Computed values

We ran r2SCAN on YDyLi2S4 (P2/m) and found that its hole mass (normal to the bc plane) is 0.45 m_e, its hole mass (along b) is 2.2 m_e and its hole mass (along c) is 2.2 m_e.
When LaAgS2O8 (P-3m1) is calculated with r2SCAN, the hole mass (in the ab plane) is 11 m_e and the hole mass (along c) is 18 m_e.
We ran r2SCAN on Ta2CaRb2O7 (I4/mmm) and found that its hole mass (in the ab plane) is 2.3 m_e.
When K3Np(PO4)2 (P21/m) is calculated with r2SCAN, the hole mass (along b) is 19 m_e.
We ran r2SCAN on Ga4PbCaO8 (Imm2) and found that its hole mass (along a) is 1.8 m_e, its hole mass (along c) is 2.8 m_e and its hole mass (along b) is 2.9 m_e.
We ran r2SCAN+U+rVV10 on WTlNaCl6 (P-31c) and found that its hole mass (in the ab plane) is 3.7 m_e and its hole mass (along c) is 6.7 m_e.
We ran r2SCAN+U on MnAcAsO6 (P312) and found that its hole mass (in the ab plane) is 9.1 m_e and its hole mass (along c) is 9.0 m_e.
When Ba3MgSn2 (Ibam) is calculated with r2SCAN, the hole mass (along c) is 0.54 m_e, the hole mass (along a) is 0.81 m_e and the hole mass (along b) is 1.8 m_e.
When SnCuNd3S7 (P63) is calculated with r2SCAN, the hole mass (in the ab plane) is 1.0 m_e and the hole mass (along c) is 3.3 m_e.
When rhombohedral Sn2K2O3 is calculated with r2SCAN, the hole mass (in the ab plane) is 0.21 m_e and the hole mass (along c) is 0.42 m_e.
When GePS (Pnna) is calculated with r2SCAN+rVV10, the hole mass (along c) is 0.66 m_e, the hole mass (along b) is 0.73 m_e and the hole mass (along a) is 1.0 m_e.
When Ho2Cu(SO4)2(TeO3)2 (P-1) is calculated with r2SCAN, the hole mass (at 12° from b) is 49 m_e.
We ran r2SCAN+rVV10 on YPm2Cs3S6 (C2/m) and found that its hole mass (along b) is 0.77 m_e, its hole mass (along a) is 0.77 m_e and its hole mass (normal to the ab plane) is 4.4 m_e.
We ran r2SCAN+rVV10 on PtSeO3 (P21/m) and found that its hole mass (at 9° from the normal to the bc plane) is 1.8 m_e, its hole mass (along b) is 1.9 m_e and its hole mass (at 9° from c) is 3.2 m_e.
We ran r2SCAN on Ga2SrB2O7 (Cmcm) and found that its hole mass (along c) is 4.0 m_e, its hole mass (along b) is 5.3 m_e and its hole mass (along a) is 6.0 m_e.
We ran r2SCAN on Ba5PuN4H2 (Amm2) and found that its hole mass (along b) is 2.2 m_e and its hole mass (along c) is 3.9 m_e.
We ran r2SCAN+U on TbNiSO7H3 (P212121) and found that its hole mass (along a) is 2.6 m_e and its hole mass (along b) is 10 m_e.
When Cd4TeSeS2 (I-42m) is calculated with r2SCAN+rVV10, the hole mass (in the ab plane) is 0.61 m_e and the hole mass (along c) is 0.88 m_e.
We ran r2SCAN on VBi25O40 (C2) and found that its hole mass (along a) is 9.9 m_e and its hole mass (along b) is 26 m_e.
We ran r2SCAN+U on SrMnF4 (I4/mcm) and found that its hole mass (in the ab plane) is 23 m_e and its hole mass (along c) is 4.6 m_e.
We ran r2SCAN on CuSbS2 (Cc) and found that its hole mass (at 2° from the normal to the ab plane) is 1.2 m_e, its hole mass (along b) is 2.1 m_e and its hole mass (at 2° from a) is 4.4 m_e.
We ran r2SCAN on Sr2Mg3H10 (C2/m) and found that its hole mass (at 2° from c) is 0.78 m_e, its hole mass (along b) is 1.4 m_e and its hole mass (at 2° from the normal to the bc plane) is 3.0 m_e.
When SnAg2RaS4 (I222) is calculated with r2SCAN+rVV10, the hole mass (along b) is 0.39 m_e, the hole mass (along a) is 0.46 m_e and the hole mass (along c) is 0.76 m_e.
When Rb3ClF2 (Immm) is calculated with r2SCAN+rVV10, the hole mass (along a) is 1.1 m_e and the hole mass (along b) is 11 m_e.